Tl3In2I5 (C2/m), neutral I vacancy (next to 1 In and 5 Tl), pure-element reservoirs, 30-atom supercell
functional: HSE06 hybrid DFT
remark: doubtful: it includes the strain energy of another functional's geometry
formation energy E_f: 2.82 eV

glassy Te0.33S0.26Se0.26As0.15
functional: r2SCAN+rVV10
remark: a learned potential made the glass
specific mass: 4.47 g/cc

BaIrRh (Imma)
functional: MACE-MPA-0 (machine-learned potential)
atomic volume: 20.8 Å^3/atom

V2NiAl2B2 (Cmmm), (001) biaxial strain, ε = -2%
functional: DFT (PBEsol)
calculated band gap Eg: 0.00 eV

KLaTe2 (R-3m)
functional: r2SCAN+rVV10
formation energy ΔEcp relative to the most competing phases: -90 meV atom⁻¹

MgZr3Ni8 (R3m)
functional: r2SCAN meta-GGA
intermediate principal plasma energy normalized to the largest: 1
solar absorptance αs (flat surface): 35 %
luminous transmittance in daylight (10 nm film): 20 %
−ε1/ε2 at 633 nm: 0.31
optical reflectance for 633 nm light: 64 %
reflectivity difference ΔR between polarisations at λ = 633 nm: 1 points

Ca8In2Sn (C2/m)
functional: r2SCAN meta-GGA
site-resolved magnetic moment (Sn): -0.04 μ_B

hexagonal MoS2 (0001) grown on orthorhombic CdP2 (100)
functional: r2SCAN+rVV10
ideal work of separation (W_sep): 0.38 J/m²
shortest distance across the interface: 2.86 Å
dipole potential step across the interface: 0.06 eV

Mg5PtIn (P4/mmm)
functional: r2SCAN meta-GGA
G-modulus: 33 GPa
modulus of elasticity: 83 GPa

In2Ge (Fm-3m)
functional: vdW-DF-cx
atomic volume: 26.9 Å^3/atom

SnGeSi2O8 (Cmm2)
functional: DFT (PBEsol)
lowest zone-centre optic mode frequency (negative when imaginary): 162.4 cm^-1
one-third of the trace of the high-frequency dielectric tensor: 4.039
mean phonon thermal conductivity κph at a temperature of 300 K: 18.65 W/(m K)
isotopically pure lattice thermal conductivity κ_pure at 300 K, averaged over x, y and z: 19.24 W/(m K)
direction-averaged n(0): 2.010

CsYMgSe3 (P2_1/m)
functional: r2SCAN+rVV10
atomic volume: 32.4 Å^3/atom